DFT results

When Au1 Fe2 Pd3 in #123 is calculated with WC, the net magnetic moment is 6.93 μB/formula unit. When Ce6 Ir1 O12 in #148 is calculated with PBEsol (remark: another spin order may be lower), the net magnetic moment is 3.00 μB/formula unit. When Bi1 Cd1 Cl1 O2 in #11 is calculated with r²SCAN+rVV10, the net magnetic moment is 0.00 μB/formula unit. When InSi3Bi in P21/m is calculated with r²SCAN+rVV10, the net magnetic moment is 0.00 μB/formula unit. We ran PBE on N1 P2 Ru3 Sc3 in #189 and found that its net magnetic moment is 0.00 μB/formula unit. We ran r2SCAN on Cs3Fe2O4 in Cmcm (remark: another spin order may be lower) and found that its net magnetic moment is 7.00 μB/formula unit. When Ba2 Ir1 N2 Pt1 in #12 is calculated with r2SCAN (remark: the magnetic order is undecided), the net magnetic moment is 0.29 μB/formula unit. We ran PBEsol on Co4 K1 Na1 Se4 in #12 (remark: another spin order may be lower) and found that its net magnetic moment is 4.05 μB/formula unit. When B3 Ba1 C2 N1 in #51 is calculated with r2SCAN, the net magnetic moment is 0.00 μB/formula unit. When Al1 Cu3 S4 in #121 is calculated with r2SCAN, the net magnetic moment is 0.00 μB/formula unit. We ran r2SCAN on Mg4 N6 Sn1 Ta1 in #5 and found that its net magnetic moment is 0.00 μB/formula unit. When C12 Fe8 La21 Si7 in #225 is calculated with r2SCAN, the net magnetic moment is 0.00 μB/formula unit. When Fe2 Pd1 Pt1 in #123 is calculated with PBEsol, the net magnetic moment is 6.44 μB/formula unit. When Co4 Fe1 in #87 is calculated with PBEsol, the net magnetic moment is 9.51 μB/formula unit. We ran r2SCAN on Al2 Ca3 Sb4 in #15 and found that its net magnetic moment is 0.00 μB/formula unit. When N2 O3 Zr3 in #63 is calculated with r2SCAN, the net magnetic moment is 0.00 μB/formula unit.